First-principles data

LDA predicts that ZrTi<sub>2</sub>Ni<sub>3</sub>Si<sub>3</sub> (P3m1) has a conventional cell volume of 129.0 Å³, a number of atoms in the cell of 9 and a volume per atom of 14.34 Å³.

r2SCAN gives Sc4AuGa3 (P4/mmm) a cell volume (8 atoms) of 152.0 Å³ and a volume per atom of 19.00 Å³.

r2SCAN+rVV10 predicts that CsEu<sub>2</sub>I<sub>5</sub> (P2<sub>1</sub>/c) has a unit cell volume of 1293 Å³ and a number of formula units Z of 4.

vdW-DF3-opt2 predicts that calcite-type magnesium carbonate has a cell volume V (hexagonal axes, 30 atoms) of 280.5 Å³ and a volume per atom of 9.350 Å³.